First-principles data

- NiCoO2 (space group P4/mmm, #123): DFT-r2SCAN magnetization M 0.00 Bohr magnetons per atom
- RbMoO3F (space group P21, #4): DFT-r2SCAN magnetization M 0.00 Bohr magnetons per atom
- Ge2TeCl2 (space group P-3m1): r²SCAN+rVV10 magnetization M 0.00 Bohr magnetons per atom
- K2LiBP2 (space group Immm, #71): r²SCAN+rVV10 magnetization M 0.00 Bohr magnetons per atom
- YIr (space group Cmcm, #63): r²SCAN+rVV10 magnetization M 0.00 Bohr magnetons per atom
- RbBeP (space group P4/nmm, #129): r²SCAN+rVV10 magnetization M 0.00 Bohr magnetons per atom
- Ge2SCl2 (space group Cmcm, #63): DFT-r2SCAN magnetization M 0.00 Bohr magnetons per atom
- Na6CaSe4 (space group P63mc, #186): r²SCAN+rVV10 magnetization M 0.00 Bohr magnetons per atom
- LaPt (space group Cmcm, #63): DFT-PBE magnetization M 0.00 Bohr magnetons per atom
- Cu3ScS3 (space group P-31m): DFT-r2SCAN magnetization M 0.00 Bohr magnetons per atom
- LaNi3RuB4 (space group P-1, #2): DFT-PBE magnetization M 0.00 Bohr magnetons per atom
- Ba2PdCl2 (space group P-3m1, #164): DFT-PBE magnetization M 0.00 Bohr magnetons per atom
- KFeS2 (space group I-42d, #122): DFT-r2SCAN magnetization M 0.00 Bohr magnetons per atom
- CuBe3 (space group P63/mmc, #194): DFT-PBE magnetization M 0.00 Bohr magnetons per atom
- CsTlCO3 (space group P3m1, #156): DFT-r2SCAN magnetization M 0.00 Bohr magnetons per atom
- BaPtCl5 (space group P-4m2, #115): r²SCAN+D3 magnetization M 0.00 Bohr magnetons per atom